DFT results

## NbAs₂Se₂ (space group R3̄m)
rev-vdW-DF2 results
net magnetization: 0.00 μ_B/atom

## BaGaH₅ (space group P2₁)
r²SCAN results
static dielectric constant: 8.8

## Ca₄MgAu (space group F4̄3m)
r²SCAN results
mean on-site interatomic force constant (IFC) for Ca: 44 N/m
mean on-site interatomic force constant (IFC) for Mg: 34 N/m
mean on-site interatomic force constant (IFC) for Au: 48 N/m

## (112̄0)-oriented Sc₂Pd₃Sn₂ surface (space group R3m), film 11.3 angstroms in thickness
SOGGA results
calculated VBM–CBM gap: 0.00 eV